DFT results

B3AlP2As2 [R3m] / PBEsol / ΔEf -0.08 eV per atom
AgCsBr2 [Cmcm], holes / HSE06+SOC / Seebeck coefficient at room temperature and a carrier concentration of 1e+18 cm⁻³ 660 μV/K / Seebeck coefficient at room temperature and a carrier concentration of 1e+19 cm⁻³ 462 μV/K / Seebeck coefficient at room temperature and a carrier concentration of 1e+20 cm⁻³ 263 μV/K / Seebeck coefficient at room temperature and a carrier concentration of 1e+21 cm⁻³ 76 μV/K
Ba2GeTe2Se2 [P21/m], Ge vacancy / HSE06 / E(+2/+1) - E_VBM 0.55 eV / E_CBM - E(+2/+1) 1.00 eV / E(+1/0) - E_VBM 0.62 eV / E_CBM - E(+1/0) 0.93 eV / E(0/-2) - E_VBM 1.18 eV / E_CBM - E(0/-2) 0.38 eV
Bi3LiO4Br2 [Amm2] / r2SCAN+SOC / spin splitting of the valence band 7 meV / CB spin splitting 210 meV / CB spin-splitting coefficient α 1.5 eV Å
La5RuSn2 [Pbam] / r²SCAN / ΔEf -0.71 eV per atom
Co2CaSi [R-3m] / r²SCAN / total magnetic moment per atom 0.77 Bohr magnetons per atom
Zn9Cu2Y3 [Immm] / r²SCAN / unscreened free-carrier plasma energy ħω_p 3.92 eV / minimum unscreened ħω_p over polarizations 3.52 eV / first (lowest) plasmon energy 13.39 eV / plasmonic figure of merit −ε′/ε″ at 633 nm 0.64 / solar energy absorption of an opaque layer 34 % / visible light transmittance of a 10 nm film 29 %
Ag2MnSnS4 [I-4] / mBEEF / calculated band gap Eg 1.00 eV [experimental value: Ag2MnSnS4 (monoclinic): band gap = 2.0 eV]
MgAgAs-type PtErSb, holes / r2SCAN+SOC (remark: The undoped crystal's own electrons and holes change the coefficient by 10 μV/K or more up to 10¹⁸ per cm³ at 300 K, up to 10¹⁹ at 600 K and up to 10¹⁹ at 900 K, and the second set's often at heavier doping and lower temperature too. Those values hang on the gap, and on giving electrons and holes the same relaxation time. In the DFT code and without spin-orbit coupling, HSE06 gives these bands a gap of 0.67 eV) / Seebeck coefficient at 900 K and a carrier concentration of 1e+18 cm⁻³ 30 μV/K / Seebeck coefficient at 900 K and a carrier concentration of 1e+19 cm⁻³ 154 μV/K / Seebeck coefficient at 900 K and a carrier concentration of 1e+20 cm⁻³ 151 μV/K
layered perovskite praseodymium dititanate / r²SCAN / bulk modulus 149 GPa
Rh2Eu5 [C2/c] / r²SCAN / rhodium electric field gradient (Vzz) 3.26 ×10²¹ V/m² / η of the EFG at Rh 0.67
Si4C3Ge [Pmm2], (001) plane strained biaxially by +2%, remaining dimensions unchanged / HSE06 / softest optical mode frequency at q = 0 (negative if unstable) 139.9 cm⁻¹
VPd5Cu4 [P4/mmm], (110) surface, 8.5 Å film / PBEsol / electron work function 5.00 eV
TiMnAgS4 [Imma], neutral antisite S on the Ag sublattice, cell size N_atoms = 28 / PBEsol / average displacement of first-nearest-neighbor atoms away from the defect site -0.067 Å / largest displacement magnitude among host-lattice atoms 0.376 Å
FeZr3N [Cmcm] / r²SCAN / total magnetic moment per atom 0.00 Bohr magnetons per atom
Al2MgCa2Si3O12 [P-1], (001) face, outermost layer O, subsurface O and O, from the bulk band edges / r²SCAN / surface ionization potential 6.85 eV